Simulation summary

With r2SCAN, we obtain for tetragonal ScNi2Cu (I4/mmm, tetragonal) a partial DOS of Sc 3d states at E_F per eV and Sc atom of 0.36, a partial DOS of Ni 3d states at E_F per eV and Ni atom of 0.22 and a partial DOS of Cu 3d states at E_F per eV and Cu atom of 0.062.
With r2SCAN+rVV10, we obtain for rhombohedral AgZr4Se8 (R-3m, rhombohedral) a partial DOS of Ag 4d states at E_F per eV and Ag atom of 0.036, a partial DOS of Zr 4d states at E_F per eV and Zr atom of 0.95 and a partial DOS of Se 4p states at E_F per eV and Se atom of 0.10.
Calculations on rhombohedral Ti3Ni4 (R-3, rhombohedral) with r2SCAN yield a partial DOS of Ti 3d states at E_F per eV and Ti atom of 0.76 and a partial DOS of Ni 3d states at E_F per eV and Ni atom of 0.36.
With r2SCAN, we obtain for cubic Nb2MnFe (Fm-3m, cubic) a partial DOS of Nb 4d states at E_F per eV and Nb atom of 0.58, a partial DOS of Mn 3d states at E_F per eV and Mn atom of 0.54 and a partial DOS of Fe 3d states at E_F per eV and Fe atom of 0.56.
With r2SCAN, we obtain for orthorhombic Pd4SnB (Cmc2_1, orthorhombic) a partial DOS of Pd 4d states at E_F per eV and Pd atom of 0.24, a partial DOS of Sn 5s states at E_F per eV and Sn atom of 0.098, a partial DOS of Sn 5p states at E_F per eV and Sn atom of 0.47 and a partial DOS of B 2p states at E_F per eV and B atom of 0.29.
With r2SCAN, we obtain for cubic CaMgPt4 (F-43m, cubic) a partial DOS of Ca 3d states at E_F per eV and Ca atom of 0.76 and a partial DOS of Pt 5d states at E_F per eV and Pt atom of 0.85.
Calculations on Ba2Pd3CuSn4 (P-4m2) with r2SCAN yield a partial DOS of Ba 5d states at E_F per eV and Ba atom of 0.55, a partial DOS of Pd 4d states at E_F per eV and Pd atom of 0.25, a partial DOS of Cu 3d states at E_F per eV and Cu atom of 0.13, a partial DOS of Sn 5s states at E_F per eV and Sn atom of 0.047 and a partial DOS of Sn 5p states at E_F per eV and Sn atom of 0.62.
Calculations on orthorhombic NaRh2O4 (Pnma, orthorhombic) with r2SCAN yield a partial DOS of Rh 4d states at E_F per eV and Rh atom of 0.35 and a partial DOS of O 2p states at E_F per eV and O atom of 0.12.
Calculations on Sr3Rh2Zn3 (Pnma) with r2SCAN yield a partial DOS of Sr 4d states at E_F per eV and Sr atom of 0.57, a partial DOS of Rh 4d states at E_F per eV and Rh atom of 0.43 and a partial DOS of Zn 3d states at E_F per eV and Zn atom of 0.010.
With r2SCAN+rVV10, we obtain for monoclinic Ni3RhTe8 (C2/m, monoclinic) a partial DOS of Ni 3d states at E_F per eV and Ni atom of 0.45, a partial DOS of Rh 4d states at E_F per eV and Rh atom of 0.24, a partial DOS of Te 5s states at E_F per eV and Te atom of 0.023 and a partial DOS of Te 5p states at E_F per eV and Te atom of 0.39.
Calculations on NbSeS (P-6m2) with r2SCAN+rVV10 yield a partial DOS of Nb 4d states at E_F per eV and Nb atom of 1.05, a partial DOS of Se 4p states at E_F per eV and Se atom of 0.084 and a partial DOS of S 3p states at E_F per eV and S atom of 0.18.
With r2SCAN, we obtain for orthorhombic Ni5GaP2 (Immm, orthorhombic) a partial DOS of Ni 3d states at E_F per eV and Ni atom of 0.58, a partial DOS of Ga 4s states at E_F per eV and Ga atom of 0.088, a partial DOS of Ga 4p states at E_F per eV and Ga atom of 0.27 and a partial DOS of P 3p states at E_F per eV and P atom of 0.39.
With r2SCAN, we obtain for orthorhombic Nb3Rh4Pd (Pmma, orthorhombic) a partial DOS of Nb 4d states at E_F per eV and Nb atom of 0.72, a partial DOS of Rh 4d states at E_F per eV and Rh atom of 0.54 and a partial DOS of Pd 4d states at E_F per eV and Pd atom of 0.35.
Calculations on Sc2Mg2Ag3 (R-3m) with r2SCAN yield a partial DOS of Sc 3d states at E_F per eV and Sc atom of 0.99 and a partial DOS of Ag 4d states at E_F per eV and Ag atom of 0.047.
With r2SCAN, we obtain for tetragonal Y2Ir3PtAl4 (P-4m2, tetragonal) a partial DOS of Y 4d states at E_F per eV and Y atom of 0.62, a partial DOS of Ir 5d states at E_F per eV and Ir atom of 0.38, a partial DOS of Pt 5d states at E_F per eV and Pt atom of 0.11 and a partial DOS of Al 3p states at E_F per eV and Al atom of 0.34.
Calculations on orthorhombic La2Fe25P12 (Pbam, orthorhombic) with r2SCAN yield a partial DOS of La 5d states at E_F per eV and La atom of 0.20, a partial DOS of La 4f states at E_F per eV and La atom of 0.077, a partial DOS of Fe 3d states at E_F per eV and Fe atom of 0.59 and a partial DOS of P 3p states at E_F per eV and P atom of 0.12.
Calculations on orthorhombic SrAg6Au6 (Immm, orthorhombic) with r2SCAN yield a partial DOS of Sr 4d states at E_F per eV and Sr atom of 0.38, a partial DOS of Ag 4d states at E_F per eV and Ag atom of 0.036 and a partial DOS of Au 5d states at E_F per eV and Au atom of 0.071.
Calculations on tetragonal TiFeGa5 (P4/mmm, tetragonal) with r2SCAN yield a partial DOS of Ti 3d states at E_F per eV and Ti atom of 0.79, a partial DOS of Fe 3d states at E_F per eV and Fe atom of 0.75, a partial DOS of Ga 4s states at E_F per eV and Ga atom of 0.024 and a partial DOS of Ga 4p states at E_F per eV and Ga atom of 0.15.
With r2SCAN, we obtain for tetragonal Ta3Mo2Fe (P4/mmm, tetragonal) a partial DOS of Ta 5d states at E_F per eV and Ta atom of 0.37, a partial DOS of Mo 4d states at E_F per eV and Mo atom of 0.59 and a partial DOS of Fe 3d states at E_F per eV and Fe atom of 0.51.
Calculations on tetragonal CaRhAl5 (P4/mmm, tetragonal) with r2SCAN yield a partial DOS of Ca 3d states at E_F per eV and Ca atom of 0.35, a partial DOS of Rh 4d states at E_F per eV and Rh atom of 0.26 and a partial DOS of Al 3p states at E_F per eV and Al atom of 0.25.
With r2SCAN, we obtain for orthorhombic V5As (Cmmm, orthorhombic) a partial DOS of V 3d states at E_F per eV and V atom of 0.59, a partial DOS of As 4s states at E_F per eV and As atom of 0.013 and a partial DOS of As 4p states at E_F per eV and As atom of 0.040.
With r2SCAN+U, we obtain for Cu4MnCl6F (F-43m) a partial DOS of Cu 3d states at E_F per eV and Cu atom of 1.40, a partial DOS of Mn 3d states at E_F per eV and Mn atom of 0.21, a partial DOS of Cl 3p states at E_F per eV and Cl atom of 0.32 and a partial DOS of F 2p states at E_F per eV and F atom of 0.17.
Calculations on Ag2AuSiSe4 (I-42m) with r2SCAN+rVV10 yield a partial DOS of Ag 4d states at E_F per eV and Ag atom of 0.44, a partial DOS of Au 5d states at E_F per eV and Au atom of 0.90, a partial DOS of Si 3p states at E_F per eV and Si atom of 0.053 and a partial DOS of Se 4p states at E_F per eV and Se atom of 1.13.
With r2SCAN, we obtain for cubic La7Mg (Fm-3m, cubic) a partial DOS of La 5d states at E_F per eV and La atom of 0.93 and a partial DOS of La 4f states at E_F per eV and La atom of 0.11.